Zr2N2S in #164, n-type conduction
functional: r2SCAN+SOC
remark: The undoped crystal's own electrons and holes change the coefficient by 10 μV/K or more up to 10¹⁸ per cm³ at 900 K, and the second set's often at heavier doping and lower temperature too. Those values hang on the gap, and on giving electrons and holes the same relaxation time. r2SCAN usually makes a gap too narrow. HSE06 gives these bands a gap of 1.42 eV
Seebeck coefficient S at T = 900 K and doping concentration 1e+18 cm⁻³: -550 uV/K
Seebeck coefficient S at T = 900 K and doping concentration 1e+19 cm⁻³: -402 uV/K
Seebeck coefficient S at T = 900 K and doping concentration 1e+20 cm⁻³: -212 uV/K
Seebeck coefficient S at T = 900 K and doping concentration 1e+21 cm⁻³: -69 uV/K

Ba2Ca2As2O in #139, positive charge carriers (holes)
functional: r2SCAN+SOC
remark: The undoped crystal's own electrons and holes change the coefficient by 10 μV/K or more up to 10¹⁸ per cm³ at 900 K, and the second set's often at heavier doping and lower temperature too. Those values hang on the gap, and on giving electrons and holes the same relaxation time. r2SCAN usually makes a gap too narrow. HSE06 gives these bands a gap of 0.97 eV
Seebeck coefficient S at T = 900 K and doping concentration 1e+18 cm⁻³: 310 uV/K
Seebeck coefficient S at T = 900 K and doping concentration 1e+19 cm⁻³: 366 uV/K
Seebeck coefficient S at T = 900 K and doping concentration 1e+20 cm⁻³: 196 uV/K
Seebeck coefficient S at T = 900 K and doping concentration 1e+21 cm⁻³: 101 uV/K

Cu(C4H4N2)(SCN) in P21, electrons
functional: HSE06+SOC
remark: The electrons are so heavy that they may hop rather than move in bands, which the calculation assumes
Seebeck coefficient S at T = 900 K and doping concentration 1e+18 cm⁻³: -812 uV/K
Seebeck coefficient S at T = 900 K and doping concentration 1e+19 cm⁻³: -614 uV/K
Seebeck coefficient S at T = 900 K and doping concentration 1e+20 cm⁻³: -415 uV/K
Seebeck coefficient S at T = 900 K and doping concentration 1e+21 cm⁻³: -213 uV/K

Rb6OBr4 in #167, positive charge carriers (holes)
functional: r2SCAN+SOC
remark: The holes are so heavy that they may hop rather than move in bands, which the calculation assumes
Seebeck coefficient S at T = 900 K and doping concentration 1e+18 cm⁻³: 822 uV/K
Seebeck coefficient S at T = 900 K and doping concentration 1e+19 cm⁻³: 623 uV/K
Seebeck coefficient S at T = 900 K and doping concentration 1e+20 cm⁻³: 424 uV/K
Seebeck coefficient S at T = 900 K and doping concentration 1e+21 cm⁻³: 221 uV/K

weberite strontium pyroantimonate, positive charge carriers (holes)
functional: r2SCAN+SOC
Seebeck coefficient S at T = 900 K and doping concentration 1e+18 cm⁻³: 777 uV/K
Seebeck coefficient S at T = 900 K and doping concentration 1e+19 cm⁻³: 578 uV/K
Seebeck coefficient S at T = 900 K and doping concentration 1e+20 cm⁻³: 380 uV/K
Seebeck coefficient S at T = 900 K and doping concentration 1e+21 cm⁻³: 185 uV/K

magnesium hexafluorostannate in #148, positive charge carriers (holes)
functional: r2SCAN+SOC
remark: The holes are so heavy that they may hop rather than move in bands, which the calculation assumes
Seebeck coefficient S at T = 900 K and doping concentration 1e+18 cm⁻³: 938 uV/K
Seebeck coefficient S at T = 900 K and doping concentration 1e+19 cm⁻³: 739 uV/K
Seebeck coefficient S at T = 900 K and doping concentration 1e+20 cm⁻³: 541 uV/K
Seebeck coefficient S at T = 900 K and doping concentration 1e+21 cm⁻³: 342 uV/K

AlTaS4 in #10, positive charge carriers (holes)
functional: r2SCAN+SOC
remark: The undoped crystal's own electrons and holes change the coefficient by 10 μV/K or more up to 10¹⁸ per cm³ at 300 K, up to 10²⁰ at 600 K and up to 10²⁰ at 900 K, and the second set's often at heavier doping and lower temperature too. Those values, of which some even have their sign reversed, hang on the gap, and on giving electrons and holes the same relaxation time. r2SCAN usually makes a gap too narrow. HSE06 gives these bands a gap of 0.55 eV
Seebeck coefficient S at T = 900 K and doping concentration 1e+18 cm⁻³: -85 uV/K
Seebeck coefficient S at T = 900 K and doping concentration 1e+19 cm⁻³: -63 uV/K
Seebeck coefficient S at T = 900 K and doping concentration 1e+20 cm⁻³: 135 uV/K
Seebeck coefficient S at T = 900 K and doping concentration 1e+21 cm⁻³: 150 uV/K

MgHfNi2Bi2 in #122, positive charge carriers (holes)
functional: r2SCAN+SOC
remark: The undoped crystal's own electrons and holes change the coefficient by 10 μV/K or more up to 10¹⁸ per cm³ at 300 K, up to 10¹⁹ at 600 K and up to 10²⁰ at 900 K, and the second set's often at heavier doping and lower temperature too. Those values hang on the gap, and on giving electrons and holes the same relaxation time. HSE06 gives these bands a gap of 0.26 eV
Seebeck coefficient S at T = 900 K and doping concentration 1e+18 cm⁻³: 25 uV/K
Seebeck coefficient S at T = 900 K and doping concentration 1e+19 cm⁻³: 51 uV/K
Seebeck coefficient S at T = 900 K and doping concentration 1e+20 cm⁻³: 165 uV/K
Seebeck coefficient S at T = 900 K and doping concentration 1e+21 cm⁻³: 102 uV/K

PrPt3B in #99, positive charge carriers (holes)
functional: r2SCAN+SOC
remark: The undoped crystal's own electrons and holes change the coefficient by 10 μV/K or more up to 10²¹ per cm³ at 300 K, up to 10²¹ at 600 K and up to 10²¹ at 900 K, and the second set's often at heavier doping and lower temperature too. Those values, of which some even have their sign reversed, hang on the overlap, and on giving electrons and holes the same relaxation time. r2SCAN can close a real gap. In the DFT code and without spin-orbit coupling, HSE06 gives these bands no gap
Seebeck coefficient S at T = 900 K and doping concentration 1e+18 cm⁻³: -4 uV/K
Seebeck coefficient S at T = 900 K and doping concentration 1e+19 cm⁻³: -4 uV/K
Seebeck coefficient S at T = 900 K and doping concentration 1e+20 cm⁻³: -4 uV/K
Seebeck coefficient S at T = 900 K and doping concentration 1e+21 cm⁻³: 2 uV/K

LaBiOSe2 in #129, positive charge carriers (holes)
functional: HSE06+SOC
Seebeck coefficient S at T = 900 K and doping concentration 1e+18 cm⁻³: -64 uV/K
Seebeck coefficient S at T = 900 K and doping concentration 1e+19 cm⁻³: 128 uV/K
Seebeck coefficient S at T = 900 K and doping concentration 1e+20 cm⁻³: 216 uV/K
Seebeck coefficient S at T = 900 K and doping concentration 1e+21 cm⁻³: 113 uV/K

kuksite (Pb3Zn3(TeO6)(PO4)2), n-type conduction
functional: HSE06+SOC
Seebeck coefficient S at T = 900 K and doping concentration 1e+18 cm⁻³: -562 uV/K
Seebeck coefficient S at T = 900 K and doping concentration 1e+19 cm⁻³: -365 uV/K
Seebeck coefficient S at T = 900 K and doping concentration 1e+20 cm⁻³: -178 uV/K
Seebeck coefficient S at T = 900 K and doping concentration 1e+21 cm⁻³: -41 uV/K

pyrochlore yttrium zirconate, n-type conduction
functional: r2SCAN+SOC
Seebeck coefficient S at T = 900 K and doping concentration 1e+18 cm⁻³: -610 uV/K
Seebeck coefficient S at T = 900 K and doping concentration 1e+19 cm⁻³: -412 uV/K
Seebeck coefficient S at T = 900 K and doping concentration 1e+20 cm⁻³: -222 uV/K
Seebeck coefficient S at T = 900 K and doping concentration 1e+21 cm⁻³: -72 uV/K

CuInTeS in I212121, holes
functional: HSE06+SOC
Seebeck coefficient S at T = 900 K and doping concentration 1e+18 cm⁻³: 434 uV/K
Seebeck coefficient S at T = 900 K and doping concentration 1e+19 cm⁻³: 436 uV/K
Seebeck coefficient S at T = 900 K and doping concentration 1e+20 cm⁻³: 262 uV/K
Seebeck coefficient S at T = 900 K and doping concentration 1e+21 cm⁻³: 131 uV/K

magnesium zirconate in #148, n-type conduction
functional: r2SCAN+SOC
Seebeck coefficient S at T = 900 K and doping concentration 1e+18 cm⁻³: -853 uV/K
Seebeck coefficient S at T = 900 K and doping concentration 1e+19 cm⁻³: -655 uV/K
Seebeck coefficient S at T = 900 K and doping concentration 1e+20 cm⁻³: -456 uV/K
Seebeck coefficient S at T = 900 K and doping concentration 1e+21 cm⁻³: -256 uV/K

HgCdS2 in P-4m2, holes
functional: HSE06+SOC
Seebeck coefficient S at T = 900 K and doping concentration 1e+18 cm⁻³: 721 uV/K
Seebeck coefficient S at T = 900 K and doping concentration 1e+19 cm⁻³: 526 uV/K
Seebeck coefficient S at T = 900 K and doping concentration 1e+20 cm⁻³: 329 uV/K
Seebeck coefficient S at T = 900 K and doping concentration 1e+21 cm⁻³: 148 uV/K

K2NiF4-type rubidium tetrachlorocadmate, positive charge carriers (holes)
functional: r2SCAN+SOC
Seebeck coefficient S at T = 900 K and doping concentration 1e+18 cm⁻³: 806 uV/K
Seebeck coefficient S at T = 900 K and doping concentration 1e+19 cm⁻³: 607 uV/K
Seebeck coefficient S at T = 900 K and doping concentration 1e+20 cm⁻³: 409 uV/K
Seebeck coefficient S at T = 900 K and doping concentration 1e+21 cm⁻³: 212 uV/K

CdSb2 in #98, positive charge carriers (holes)
functional: r2SCAN+SOC
remark: The undoped crystal's own electrons and holes change the coefficient by 10 μV/K or more up to 10¹⁸ per cm³ at 300 K, up to 10¹⁹ at 600 K and up to 10²⁰ at 900 K, and the second set's often at heavier doping and lower temperature too. Those values, of which some even have their sign reversed, hang on the gap, and on giving electrons and holes the same relaxation time. r2SCAN usually makes a gap too narrow. HSE06 gives these bands a gap of 0.34 eV
Seebeck coefficient S at T = 900 K and doping concentration 1e+18 cm⁻³: -74 uV/K
Seebeck coefficient S at T = 900 K and doping concentration 1e+19 cm⁻³: -13 uV/K
Seebeck coefficient S at T = 900 K and doping concentration 1e+20 cm⁻³: 263 uV/K
Seebeck coefficient S at T = 900 K and doping concentration 1e+21 cm⁻³: 148 uV/K

Ca5Ga6O14 in Cmc21, holes
functional: HSE06+SOC
Seebeck coefficient S at T = 900 K and doping concentration 1e+18 cm⁻³: 811 uV/K
Seebeck coefficient S at T = 900 K and doping concentration 1e+19 cm⁻³: 612 uV/K
Seebeck coefficient S at T = 900 K and doping concentration 1e+20 cm⁻³: 414 uV/K
Seebeck coefficient S at T = 900 K and doping concentration 1e+21 cm⁻³: 215 uV/K

PbTe2 in #205, n-type conduction
functional: HSE06+SOC
Seebeck coefficient S at T = 900 K and doping concentration 1e+18 cm⁻³: 74 uV/K
Seebeck coefficient S at T = 900 K and doping concentration 1e+19 cm⁻³: 35 uV/K
Seebeck coefficient S at T = 900 K and doping concentration 1e+20 cm⁻³: -201 uV/K
Seebeck coefficient S at T = 900 K and doping concentration 1e+21 cm⁻³: -138 uV/K

La3YS6 in #148, positive charge carriers (holes)
functional: r2SCAN+SOC
Seebeck coefficient S at T = 900 K and doping concentration 1e+18 cm⁻³: 782 uV/K
Seebeck coefficient S at T = 900 K and doping concentration 1e+19 cm⁻³: 584 uV/K
Seebeck coefficient S at T = 900 K and doping concentration 1e+20 cm⁻³: 386 uV/K
Seebeck coefficient S at T = 900 K and doping concentration 1e+21 cm⁻³: 194 uV/K

K2SiO2(NH2)2 in #14, positive charge carriers (holes)
functional: r2SCAN+SOC
remark: The holes are so heavy that they may hop rather than move in bands, which the calculation assumes
Seebeck coefficient S at T = 900 K and doping concentration 1e+18 cm⁻³: 852 uV/K
Seebeck coefficient S at T = 900 K and doping concentration 1e+19 cm⁻³: 654 uV/K
Seebeck coefficient S at T = 900 K and doping concentration 1e+20 cm⁻³: 455 uV/K
Seebeck coefficient S at T = 900 K and doping concentration 1e+21 cm⁻³: 255 uV/K

stannum indium sulfide in #160, positive charge carriers (holes)
functional: HSE06+SOC
Seebeck coefficient S at T = 900 K and doping concentration 1e+18 cm⁻³: 749 uV/K
Seebeck coefficient S at T = 900 K and doping concentration 1e+19 cm⁻³: 640 uV/K
Seebeck coefficient S at T = 900 K and doping concentration 1e+20 cm⁻³: 443 uV/K
Seebeck coefficient S at T = 900 K and doping concentration 1e+21 cm⁻³: 247 uV/K

Bi2GeO5 in C2/c, holes
functional: r2SCAN+SOC
remark: The holes are so heavy that they may hop rather than move in bands, which the calculation assumes
Seebeck coefficient S at T = 900 K and doping concentration 1e+18 cm⁻³: 832 uV/K
Seebeck coefficient S at T = 900 K and doping concentration 1e+19 cm⁻³: 634 uV/K
Seebeck coefficient S at T = 900 K and doping concentration 1e+20 cm⁻³: 436 uV/K
Seebeck coefficient S at T = 900 K and doping concentration 1e+21 cm⁻³: 236 uV/K

ScSeS in #2, positive charge carriers (holes)
functional: r2SCAN+SOC
Seebeck coefficient S at T = 900 K and doping concentration 1e+18 cm⁻³: 670 uV/K
Seebeck coefficient S at T = 900 K and doping concentration 1e+19 cm⁻³: 482 uV/K
Seebeck coefficient S at T = 900 K and doping concentration 1e+20 cm⁻³: 287 uV/K
Seebeck coefficient S at T = 900 K and doping concentration 1e+21 cm⁻³: 115 uV/K